When the (114) surface of FePd7 [I4/mmm] (ending in FePd7 over FePd7) is calculated with r2SCAN, the out-of-plane displacement of outer palladium atoms (positive away from the slab centre) is -0.01 Å and the out-of-plane displacement of outer iron atoms (positive away from the slab centre) is -0.16 Å. When NaBi$_{2}$SbO$_{6}$ [R3] is calculated with r2SCAN shifted to the HSE06 gap, the ordinary refractive index at 589 nm is 2.28 and the refractive index along the c axis at 589 nm is 2.22. We ran r2SCAN on MoPd$_{5}$ [Cmmm] and found that its bulk elastic modulus is 204 GPa. We ran r2SCAN on the (10-11) surface of BaPt5 [P6/mmm] (ending in half a plane of Pt over BaPt2) and found that its work function Φ is 3.73 eV. When Hf2CN [R-3m] is calculated with r2SCAN, the ρ is 13.19 g/cc, the E$_{hull}$ (compound itself excluded from the hull) is 9 meV atom⁻¹, the cohesive energy of the solid is 7.84 eV per atom and the total density of states (TDOS) at E$_{F}$ is 0.22 per eV per atom. When the cubic Fe(110)/spinel Mg$_{2}$GeO$_{4}$(110) interface is calculated with r2SCAN+rVV10 (remark: this method failed a lab check: work of separation), the work of separation is 2.27 J/m^2. We ran r2SCAN+rVV10 on amorphous Hf$_{0.64}$Al$_{0.36}$O$_{0.781}$N$_{0.693}$ (remark: a learned potential made the glass) and found that its harmonic specific heat at 500 K is 0.368 kJ/(kg K) and its harmonic specific heat at 600 K is 0.382 kJ/(kg K). We ran r2SCAN on HgWO$_{4}$ [C2/c] (evaluated at temperature T = 600 K) and found that its phonon frequency at 50% of cumulative κ$_{lat}$ (grain size 100 nm) is 55 cm-1 and its phonon frequency at 90% of cumulative κ$_{lat}$ (grain size 100 nm) is 502 cm-1. When MnSbF4 [I41/amd] is calculated with r2SCAN+U and HSE06, the frequency ω of the strongest infrared-active mode is 287 cm-1, the maximum IR mode intensity is 1887 km/mol, the total infrared absorption intensity is 2861 km/mol and the highest longitudinal-optic (LO) polar mode frequency is 479 cm-1. When KMo$_{3}$S$_{3}$ [P6$_{3}$/m] is calculated with r2SCAN + SOC (remark: The undoped crystal's own electrons and holes change the coefficient by 10 μV/K or more up to 10²⁰ per cm³ at 300 K, up to 10²⁰ at 600 K and up to 10²⁰ at 900 K, and the second set's often at heavier doping and lower temperature too. Those values, of which some even have their sign reversed, hang on the overlap, and on giving electrons and holes the same relaxation time. r2SCAN can close a real gap. HSE06 gives these bands no gap), the undoped conductivity σ divided by scattering time τ at room temperature is 63 ×10¹⁸ per Ω m s, the undoped conductivity σ divided by scattering time τ at 600 K is 75 ×10¹⁸ per Ω m s and the undoped conductivity σ divided by scattering time τ at 900 K is 77 ×10¹⁸ per Ω m s. We ran r2SCAN on Li2TlPuO6 [R3] and found that its average volume per atom is 12.0 Å3/atom. When CsRbSrS$_{2}$O$_{8}$ [R3m] (constrained to the CsRbSrSe$_{2}$O$_{8}$ lattice) is calculated with r2SCAN, the wavenumber of the lowest-lying optical phonon at the Brillouin zone centre (negative if imaginary) is -51.97 cm-1, the mean electronic dielectric constant ε$_{∞}$ is 2.427, the orientationally averaged refractive index in the long-wavelength limit is 1.558 and the refractive index difference n$_{e}$ − n$_{o}$ is -0.017. When Ca$_{3}$Ir$_{2}$As$_{3}$ [Cmcm] is calculated with r2SCAN, the ε$_{2}$^inter(0.5 eV) is 43, the ε$_{2}$^inter(0.75 eV) is 32, the ε$_{2}$^inter(1 eV) is 17, the ε$_{2}$^inter(1.25 eV) is 12, the ε$_{2}$^inter(1.5 eV) is 14 and the ε$_{2}$^inter(2 eV) is 11. We ran HSE06 + SOC on holes in As$_{2}$SeS$_{2}$ [P2$_{1}$/c] and found that its peak thermoelectric power factor per relaxation time at room temperature is 11 ×10¹⁰ W/(m K² s) and its peak thermoelectric power factor per relaxation time at 600 K is 23 ×10¹⁰ W/(m K² s). When BaSbO$_{3}$ [C2/m] is calculated with LDA, the enthalpy of formation is -2.38 eV per atom. We ran r2SCAN+U on FeSO$_{3}$ [R$\bar{3}$] (evaluated at temperature T = 300 K) and found that its lattice contribution to the thermal conductivity parallel to a is 2.1 W/m·K, its κ$_{lat}$ (b axis) is 2.1 W/m·K and its κ$_{L}$ along c is 2.5 W/m·K. When a neutral Ba-site vacancy in ordered BaIn$_{3.5}$Al$_{0.5}$ [P$\bar{4}$m2] (30-atom simulation cell, with respect to the elemental phases) is calculated with SOGGA11 (remark: doubtful: it includes the strain energy of another functional's geometry), the formation enthalpy is 3.04 eV. When interstitial As in Ga8SbAs7 [F-43m] (in the growth that favours it most) is calculated with r2SCAN with HSE06 band edges, the formation energy in the +3 charge state with the Fermi level at the valence band maximum is 3.92 eV, the formation energy in the +2 charge state with the Fermi level at the valence band maximum is 3.75 eV, the formation energy in the +1 charge state with the Fermi level at the valence band maximum is 3.74 eV and the formation energy in the -1 charge state with the Fermi level at the valence band maximum is 4.52 eV. When Cu$_{2}$ZnAl [P$\bar{3}$m1] is calculated with r2SCAN, the ρ(300 K) is 5.3 micro-ohm cm. When LiTaO3 [P4mm] is calculated with r2SCAN + SOC, the spin splitting of the valence band is 0.00 meV and the spin splitting Δ$_{CB}$ is 0.00 meV. We ran r2SCAN on ordered Sr$_{0.5}$Ca$_{0.5}$Si$_{2}$ [P$\bar{3}$m1] (remark: metallic, and in good metals electrons carry most of the heat) and found that its Wiedemann–Franz electronic thermal conductivity at room temperature is 30 W/m·K, its B/G is 1.61, its P-wave velocity V$_{P}$ is 6.20 km s⁻¹, its transverse speed of sound is 3.61 km s⁻¹, its average speed of sound is 4.01 km s⁻¹, its Debye temperature θ$_{D}$ is 423 K and its glass limit of κ$_{lat}$ is 0.94 W/m·K. We ran HSE06 on ordered Hg$_{0.2}$Cd$_{0.8}$S [I$\bar{4}$] and found that its computed band-gap energy is 1.73 eV. We ran r2SCAN with HSE06 band edges on a Li-on-Hg substitution in AgHg$_{2}$GaS$_{4}$ [I$\bar{4}$2m] (in the growth regime where the defect forms most readily) and found that its formation energy in the +1 charge state with the Fermi level at the valence band maximum is 0.73 eV, its formation energy in the 0 charge state with the Fermi level at the valence band maximum is 0.77 eV and its formation energy in the -1 charge state with the Fermi level at the valence band maximum is 0.93 eV. When the (100) facet of SmVO$_{3}$ [Pnma] is calculated with r2SCAN+U (remark: with the H2O and NH3 split), the relative energy of adsorption ΔE$_{ad}$(H$_{2}$O) − ΔE$_{ad}$(NH$_{3}$) at a surface metal or metalloid ion is -0.48 eV. When alpha-Cr$_{2}$O$_{3}$ is calculated with HSEsol (remark: the highest polar mode's), the zone-center transverse-optic mode frequency ω$_{TO}$ is 638 cm-1. We ran r2SCAN on Ba$_{2}$Ga$_{4}$AlGe$_{3}$ [P$\bar{4}$m2] and found that its λ at the reflectance dip is 630 nm and its dip reflectance is 56 %. We ran r2SCAN+rVV10 on C$_{12}$H$_{12}$N$_{2}$O$_{8}$S [P$\bar{1}$] and found that its main component V$_{zz}$ of the EFG tensor at S is -2.06 ×10²¹ V/m², its S-site field-gradient asymmetry parameter is 0.68, its S quadrupolar coupling constant C$_{Q}$ (absolute value) is 3.46 MHz and its S NQR frequency ν$_{NQR}$ (highest line) is 1.86 MHz. We ran r2SCAN+rVV10 on C18H11ClN2S [P-1] and found that its density-of-states mass of conduction electrons is 6.2 m₀, its electron effective density of states (Nc) at room temperature is 3.9e+20 cm⁻³, its energy difference between the first and second conduction bands is 0.21 eV, its effective mass (holes) is 17 m₀, its hole DOS effective mass is 11 m₀ and its valence band effective density of states N$_{v}$ at room temperature is 8.6e+20 cm⁻³. When the (100) facet of SrAg$_{2}$Bi$_{2}$ [P4/nmm] (7.1-Å-thick slab) is calculated with PBEsol, the work function Φ is 4.07 eV. We ran r2SCAN on RbC$_{3}$O$_{3}$N$_{7}$ [Pca2$_{1}$] and found that its elastic modulus c$_{44}$ is 8.7 GPa, its elastic modulus c$_{55}$ is 6.3 GPa and its elastic modulus c$_{66}$ is 7.6 GPa. When LaGeBO5 [P31] is calculated with r2SCAN, the direction-averaged coefficient of linear thermal expansion (CLTE) at room temperature is 4.2 ×10⁻⁶ K⁻¹, the mean CLTE, 300 K to 1000 K is 5.5 ×10⁻⁶ K⁻¹, the full-QHA average linear expansion coefficient α at room temperature is 4.3 ×10⁻⁶ K⁻¹, the average Gruneisen parameter at room temperature is 0.78, the thermal pressure coefficient γ$_{V}$ at room temperature is 1.8 MPa/K and the zero-point volume expansion is 0.64 % of volume. When BaCaAsI [R3m] is calculated with r2SCAN+rVV10 shifted to the HSE06 gap, the ordinary refractive index at 589 nm is 2.83 and the refractive index along the c axis at 589 nm is 2.73.